Computed values

formula	symmetry	method	result
TaV3C2N2	P3m1	DFT-PBEsol	cell volume V (Z = 1) 75.03 Å³; volume per atom 9.378 Å³
ZrGeTe4	Cmc21	PBE+D3(BJ)	cell volume V 674.6 Å³; number of atoms in the cell 24
HSe2V	#160	vdW-DF2	cell volume V (hexagonal axes, 12 atoms) 205.0 Å³
Ti-Cr-Rh-Al compound TiCrRhAl	#216	DFT-r2SCAN	cell volume V (16 atoms) 224.6 Å³
CuSnO2 (copper tin oxide)	#129	DFT (LDA)	cell volume V 107.2 Å³; number of atoms in the cell 8
TaO2	I41/amd	DFT-PBEsol	cell volume V 140.0 Å³; number of formula units Z 4
F12LiNaP2	#166	DFT-PBE	cell volume V (hexagonal axes) 669.6 Å³; number of atoms in the cell 48
ZnVO3 (zinc vanadium oxide)	#62	DFT-r2SCAN	cell volume V (Z = 4) 191.2 Å³; volume per atom 9.560 Å³
Ba5F7HTe2	#1	r2SCAN+rVV10	cell volume V 343.6 Å³; number of atoms in the cell 15
NiCu2Sn2	P-6m2	DFT-r2SCAN	cell volume V 81.09 Å³; number of atoms in the cell 5; volume per atom 16.22 Å³
CsCl-type RuTi	-	DFT-PBEsol	cell volume V 28.24 Å³; number of formula units Z 1; volume per atom 14.12 Å³
rock salt lanthanum monoantimonide	#225	DFT-PBE	cell volume V 280.5 Å³; number of formula units Z 4